| formula | symmetry | case | method | remark | formation energy with Fermi level in mid gap [eV] |
|---|---|---|---|---|---|
| monoclinic Ca(SCN)2 | C2/c | F substitutional on S, in equilibrium with the phases into which the crystal would decompose | r2SCAN with HSE06 band edges | further charges may be stable | 1.67 |